First-principles data

compound; space group; theory; result
cadmium selenide; P4/nmm, #129; PBE+D3(BJ); unit cell volume (Z = 2) 96.98 Å³
LiMgPdSn-type CoFeRuSi; -; LDA; "unit cell volume (Z = 4) 181.7 Å³; volume per atom 11.36 Å³"
ordered GaP0.25As0.75; P3m1, #156; PET-OMat-S (machine-learned potential); unit cell volume (8 atoms) 184.4 Å³
cadmium diphosphide; Pna2_1, #33; r2SCAN; unit cell volume (12 atoms) 280.2 Å³
As2Po2Se; C2/m, #12; PET-MAD-S 1.6+D3(BJ) (machine-learned potential); unit cell volume (10 atoms) 272.9 Å³
CdN6; C2, #5; HISS+SOC; unit cell volume (28 atoms) 427.2 Å³
BaCo2Sb2; Fmmm, #69; PET-OMat-S (machine-learned potential); "unit cell volume 468.4 Å³; number of formula units Z 4"
Ag3AlIn2Pd3Pt3; Cmm2, #35; PET-OMat-S (machine-learned potential); "unit cell volume 401.3 Å³; number of formula units Z 2"
Al7CoLi3Ni3; R3m, #160; PBEsol; "unit cell volume (hexagonal axes) 512.4 Å³; number of formula units Z 3"
AlLiNaO12P3Ti; C2, #5; r2SCAN; unit cell volume (76 atoms) 885.4 Å³
1T-zirconium ditelluride; P-3m1, #164; r2SCAN+rVV10; "unit cell volume 92.73 Å³; number of atoms in the cell 3"
O4SeTe; Ima2, #46; r2SCAN; "unit cell volume 374.9 Å³; number of atoms in the cell 24"
PdNiSi2; P4mm; r2SCAN; unit cell volume (4 atoms) 51.35 Å³
Na5CoO2S; P4/mmm; r2SCAN; unit cell volume (9 atoms) 165.6 Å³
TcAl2; Cmcm; r2SCAN; unit cell volume (Z = 4) 171.7 Å³
MoNi4; I4/m; PBE; unit cell volume (10 atoms) 117.3 Å³